Simulation summary

formula; space group; system; method; remark; result
C₁₄H₁₄N₄O₃; P1̄, triclinic; -; r2SCAN+rVV10; -; "electron effective mass along a 8.2 m_e; electron effective mass at 8° from the b axis 23 m_e"
AgAl₃As₂Se₂; P4̄m2, tetragonal; As_{Al}, Wyck. 1d, x/a = 0, y/b = 0, z/c = 0.5; r2SCAN with HSE06 band edges; further charges may be stable; emission FWHM at 300 K for electron capture in charge state +1 0.25 eV
Sc₃Au₂Ga₄; C2/m, monoclinic; -; HSE06; -; enthalpy of formation -0.75 eV atom⁻¹
Tm3Pt; Pnma; -; r2SCAN; 4f levels left out; DOS at the Fermi level (SOC included) 0.96 per eV per atom